Calculated properties

Within Meep, on r2SCAN with the gap of HSE06, O6PbSrTi2 (Amm2) is found to have an efficiency of a flat lens's zone at 633 nm of 50.7 %. Within r2SCAN+rVV10, Sr3InP3 (Cmce) is found to have an electron density of states mass of 0.55 m_e, an effective density of conduction states at 300 K of 1e+19 per cm³, a distance to the next conduction band of 0.48 eV, a hole mass of 0.81 m_e, a hole density of states mass of 0.98 m_e and an effective density of valence states at 300 K of 2.4e+19 per cm³. Au2SbSn (R-3m) (ε_biax = +0.75% in the (11-20) plane) was studied in optB88-vdW, where its density of states within about 0.2 eV of the Fermi level equals 0.501 states/eV per atom, its mean Fermi velocity equals 9.429 10⁵ m/s, its energy relative to the unstrained cell equals 0.715 meV/atom and its mean in-plane stress, positive in tension equals 0.554 GPa. Within r2SCAN+rVV10, Cl4HfI2Tl2 (C2/m) is found to have an electron mass (at 7° from the normal to the bc plane) of 1.1 m_e, an electron mass (along b) of 2.9 m_e and an electron mass (at 7° from c) of 3.7 m_e. Within r2SCAN shifted to the HSE06 gap, Cu2O11Ta4 (C2/c) is found to have a refractive index at long wavelengths of 2.27, an electronic permittivity of 5.15, a refractive index at 589 nm of 2.39, a birefringence at long wavelengths of 0.098, a birefringence at 589 nm of 0.156 and an onset of direct absorption at 1 per μm of 2.81 eV. Within DFT-LDA, GaB4N4Sb (Imm2) is found to have a volume of 9 Å³/atom. Ca2Zn3In (Cm) was studied in r2SCAN meta-GGA, where its permittivity at 633 nm (ε1) equals -11 and its permittivity at 633 nm (ε2) equals 24. Within r2SCAN meta-GGA, O6Si2Ti (C2/c) (at a temperature of 600 K) is found to have a cubic forces at classical thermal displacements percent of harmonic of 18, a four phonon percent of heat carrying phonons scattering of 19 and a tunnelling percent of conductivity of 15. In4Sb3Se (I-42m) was studied in r2SCAN meta-GGA, where its resistivity rise at 300 K equals 0.34 % per K, its resistivity at 77 K equals 15 μΩ cm, its resistivity of 8nm wire along best of three axes at 300 K equals 95 μΩ cm, its current weighted mean free path at 300 K equals 6.1 nm, its Drude lifetime at 300 K equals 8.9 fs and its electronic thermal conductivity by Wiedemann Franz at 300 K equals 11 W/(m K). Within r2SCANh, CsAuHgTe2 (Cmme) is found to have a calculated smallest direct gap of 1.835 eV. Within r2SCAN meta-GGA, Al4Ga2Zn5 (C2/m) is found to have a width of hyperbolic range of 0.00 eV and a mean interband ε2 from 800 to 2500 nm of 101. Ti2Ta2Nb3 (C2/m) was studied in r2SCAN meta-GGA, where its interband ε2 (0.5 eV) equals 143, its interband ε2 (0.75 eV) equals 85, its interband ε2 (1 eV) equals 51, its interband ε2 (1.25 eV) equals 28, its interband ε2 (1.5 eV) equals 19 and its interband ε2 (2 eV) equals 13.